Task: estimate the r2SCAN result for Al5Hf in #65.
Answer: cell volume V (12 atoms) 200.0 Å³

Task: estimate the r2SCAN+rVV10 result for C20H11Cl2F3N4 in #2.
Answer: unit cell volume 929.6 Å³ and number of atoms in the cell 80

Q: What does PET-OMAD-S (machine-learned potential) give for Ag2RhZn3 in #123?
A: The unit-cell volume (6 atoms) is 86.84 Å³ and the volume per atom is 14.47 Å³.

Task: estimate the PBEsol result for KLi2RbS2 in #99.
Answer: volume of the unit cell 132.9 Å³ and number of formula units Z 1

Task: estimate the optB88-vdW result for rock salt AsSn.
Answer: unit cell volume (Z = 4) 204.1 Å³

Q: What does PET-OMat-S (machine-learned potential) give for AsGaInSb in #156?
A: The volume of the unit cell is 120.8 Å³ and the number of atoms in the cell is 4.

Q: What does PBEsol give for Fe4Mn3 in #160 (remark: not the ground state)?
A: The volume of the unit cell (hexagonal axes, Z = 3) is 212.8 Å³.

Q: What does r2SCAN+SOC give for AgRuSnZn in #216?
A: The unit-cell volume (Z = 4) is 259.6 Å³.